First-principles data

| compound | space group | theory | result |
|---|---|---|---|
| NaNbO2 | P63/mmc | r2SCAN | electron Fröhlich coupling constant 0.691; polaronic binding energy of a conduction electron 42 meV; electron effective mass including polaronic renormalisation 1.4 mₑ; dimensionless Fröhlich hole–phonon coupling constant 0.567; binding energy E_pol of a hole polaron 35 meV; polaron-renormalised hole mass 0.77 mₑ |
| CdIn4I6 | P4/mnc | r2SCAN+rVV10 and r2SCAN | electron Fröhlich coupling constant 2.03; polaronic binding energy of a conduction electron 26 meV; electron effective mass including polaronic renormalisation 0.45 mₑ; dimensionless Fröhlich hole–phonon coupling constant 3.15; binding energy E_pol of a hole polaron 40 meV; average LO phonon energy 12 meV |
| Ca3Al2As4 | C2/c | r2SCAN | electron Fröhlich coupling constant 1.68; polaronic binding energy of a conduction electron 47 meV; dimensionless Fröhlich hole–phonon coupling constant 0.804; binding energy E_pol of a hole polaron 22 meV; polaron-renormalised hole mass 0.37 mₑ; average LO phonon energy 27 meV |
| Mg2HfO4 | C2/m | r2SCAN | electron Fröhlich coupling constant 2.45; polaronic binding energy of a conduction electron 181 meV; electron effective mass including polaronic renormalisation 0.93 mₑ; dimensionless Fröhlich hole–phonon coupling constant 3.70; binding energy E_pol of a hole polaron 275 meV; average LO phonon energy 71 meV |
| Mg4NF5 | C2/m | r2SCAN | electron Fröhlich coupling constant 3.93; polaronic binding energy of a conduction electron 207 meV; electron effective mass including polaronic renormalisation 1.2 mₑ; average LO phonon energy 50 meV |
| BaPt4As6 | C2/c | r2SCAN | electron Fröhlich coupling constant 0.148; polaronic binding energy of a conduction electron 2.7 meV; electron effective mass including polaronic renormalisation 0.27 mₑ; dimensionless Fröhlich hole–phonon coupling constant 0.166; binding energy E_pol of a hole polaron 3.0 meV; polaron-renormalised hole mass 0.36 mₑ |
| CdGa4Sb4S | R3m | r2SCAN+rVV10 and r2SCAN | electron Fröhlich coupling constant 0.058; polaronic binding energy of a conduction electron 1.7 meV; electron effective mass including polaronic renormalisation 0.054 mₑ; dimensionless Fröhlich hole–phonon coupling constant 0.151; binding energy E_pol of a hole polaron 4.4 meV; polaron-renormalised hole mass 0.40 mₑ |
| langasite-type La3Ga5ZrO14 | - | r2SCAN | electron Fröhlich coupling constant 2.95; polaronic binding energy of a conduction electron 136 meV; electron effective mass including polaronic renormalisation 0.87 mₑ; average LO phonon energy 44 meV |